compound  space group  method  ρλ along the worst axis [×10⁻¹⁶ Ω m²]
Rh3Cr3S8  P-1  r²SCAN  108
Ga4PtRhSr2  Amm2  r²SCAN  25.2
GdPd2O4  I41/a  r²SCAN  337
AuAg6Pt  P4/mmm  r²SCAN  13.5
ZrHf4Mg2  Cmmm  r²SCAN  33.1
Ba2PdAs2  C2/m  r²SCAN+rVV10  153
Al2Au5Cu5  C2/m  r²SCAN  10.6
SnGa3Au7  C2/m  r²SCAN  17.2
Zn5AgBa6  Cmmm  r²SCAN  20.6
InZn3Mg4  P4/mmm  r²SCAN  9.14
Al4Au7Y3  C2/m  r²SCAN  29.2